orthorhombic MnBiCa<sub>2</sub>O<sub>6</sub> (space group Cmc2<sub>1</sub>), evaluated at temperature T = 600 K | r2SCAN+U | median free path ℓ of the phonons that carry heat: 8.4 nm | median group speed of heat-conducting phonon modes: 2.4 km/s | median phonon lifetime (heat-carrying modes): 3.2 ps
orthorhombic SnCdSSe (space group Pmm2), under 2 GPa | optB86b-vdW | theoretical electronic band gap: 0.00 eV
triclinic C<sub>24</sub>H<sub>28</sub>N<sub>4</sub>O<sub>4</sub> (space group P-1) | r2SCAN+rVV10 shifted to the HSE06 gap | energy at which direct absorption first reaches 1 per micrometre: 3.76 eV | theoretical E<sub>onset</sub> − E<sub>g</sub>: 0.02 eV | energy at which direct absorption first reaches 10 per micrometre: 3.76 eV | absorption coefficient at 589 nm from direct transitions: 0.00 per μm | limiting efficiency of a 0.5-micrometre-thick solar cell based on the direct absorption spectrum: 0.4 %
tetragonal ordered Ge<sub>0.25</sub>Si<sub>0.75</sub> (space group I-42d) | DFT-HSE06 | theoretical minimum vertical gap between the valence and conduction bands: 1.19 eV
TaRhP (space group P-62m) | DFT-r2SCAN | interband contribution to ε<sub>2</sub> at 3 eV: 15 | interband contribution to ε<sub>2</sub> at 5 eV: 12
tetragonal Bi<sub>2</sub>O<sub>2</sub>Se (space group I4/mmm) | TASK | theoretical maximum bandgap in the neighbourhood of the Fermi energy: 1.439 eV | theoretical ε(lowest unoccupied) − ε(highest occupied): 1.439 eV
Pd6Cu5Si (space group Cmmm) | DFT-r2SCAN | formation enthalpy: -0.29 eV/atom
triclinic In<sub>3</sub>AsSe<sub>6</sub> (space group P-1), Se on the As site (SeAs), at the defect's most favorable μ limit | r2SCAN+rVV10 with HSE06 band edges | formation energy at the VBM for charge state +1: 0.14 eV | formation energy at the VBM for charge state -1: 1.69 eV
orthorhombic MnTe<sub>2</sub> (space group Cmcm), Al dopant on a Mn site (AlMn), substituted fraction x = 1/8 | r2SCAN+rVV10 | D(E) averaged from about 0.4 eV below to about 0.4 eV above E<sub>F</sub>: 0.335 states/eV per atom | spin polarization near the Fermi level: 7.97 % | net μ<sub>spin</sub> per cell: 3.126 μ_B | largest atomic spin magnetic moment: 3.741 μ_B
tetragonal Pd<sub>9</sub>VTi<sub>2</sub> (space group P4/mmm) | r2SCAN + SOC | orbital moment of Ti for c-axis magnetisation: 0.003 μ_B | orbital moment per Ti atom (M ∥ a): 0.003 μ_B | orbital moment per V atom (M ∥ a): -0.022 μ_B
Ba2TiS4 (space group Pnma), interstitial S | r2SCAN+rVV10 with HSE06 band edges | (2+/0) CTL above the VBM: 0.45 eV | (2+/0) CTL below the CBM: 2.51 eV | (0/2-) CTL above the VBM: 2.54 eV | (0/2-) CTL below the CBM: 0.42 eV
trigonal In<sub>2</sub>Ag<sub>3</sub> (space group P-3m1) | MS0 | formation enthalpy: -0.07 eV/atom
monoclinic PdSe<sub>2</sub>O<sub>5</sub> (space group C2/c) | r2SCAN+rVV10 | Pd 4d orbital occupancy per atom: 8.5 | barycentre of the filled part of the Pd 4d band referenced to the valence band edge E<sub>v</sub>: -1.66 eV | Se 4p orbital occupancy per atom: 2.0 | barycentre of the filled part of the Se 4p band referenced to the valence band edge E<sub>v</sub>: -5.92 eV | O 2p orbital occupancy per atom: 4.7 | barycentre of the filled part of the O 2p band referenced to the valence band edge E<sub>v</sub>: -4.21 eV
ML SnO in contact with ZrSiSe | r2SCAN+rVV10 | work of adhesion W<sub>adh</sub> for rigid separation: 0.420 J m-2 | out-of-plane spacing between the 2D layer and the electrode: 3.102 Å | work function Φ of the contact: 4.906 eV | VL shift on addition of the two-dimensional layer: -0.464 eV
amorphous W<sub>0.9</sub>Si<sub>0.1</sub> | DFT-r2SCAN (remark: a learned potential made the glass; some cells are partly ordered; not converged) | thermoelectric power at 300 K: 1.3 μV K⁻¹
Pt3O4 (space group Pm-3n) | DFT-r2SCAN | minimum platinum–oxygen bond distance d<sub>min</sub>: 1.98 Å